DFT results

According to r2SCAN, triclinic V2Mg2O7(01-1) surface (space group P-1) (terminated by O over O) has a surface formation energy of 0.88 J m-2.